Q: What does r2SCAN meta-GGA give for PdPtAuSn in I-4m2, No. 119?
A: The DOS at E_F with SOC is 0.51 per eV per atom.

Task: estimate the AM05 result for RbNa2P in Pmmn, No. 59.
Answer: Θ_D (elastic) 215.3 K

Task: estimate the r2SCAN meta-GGA result for LiPbScO4 in Imma, No. 74.
Answer: E(VB) − E(VB−1) 0.03 eV

Task: estimate the r2SCAN meta-GGA result for Zr2FeH5 in P4/ncc.
Answer: Zr 4d contribution to N(E_F) in states per eV per Zr atom 0.40, Fe 3d contribution to N(E_F) in states per eV per Fe atom 0.63 and H 1s contribution to N(E_F) in states per eV per H atom 0.011

Task: estimate the r2SCAN+rVV10 result for Te2SO7 in Pmn21, No. 31.
Answer: S–O nearest-neighbor distance 1.46 Å and Te–O nearest-neighbor distance 1.93 Å

Task: estimate the r2SCAN+rVV10 result for LaInGeS4 in P21, No. 4.
Answer: number of electrons in occupied 5d states per La atom 1.7, number of electrons in occupied 4f states per La atom 0.2, VBM-referenced center of mass of the occupied La 4f partial DOS -1.91 eV, number of electrons in occupied 5s states per In atom 1.9, VBM-referenced center of mass of the occupied In 5s partial DOS -2.52 eV and number of electrons in occupied 5p states per In atom 0.9

Task: estimate the r2SCAN+rVV10 result for Tl3ScSb2Te6 in C2/m, No. 12.
Answer: E_hull 0.0 meV/atom, cohesive energy E_c 3.18 eV per atom, mass per unit volume 7.05 g/cc and E_form (SOC) -0.488 eV per atom

Task: estimate the r2SCAN meta-GGA result for the (10-10) facet of Mn3N in P6322, No. 182.
Answer: surface energy γ 1.5 J/m2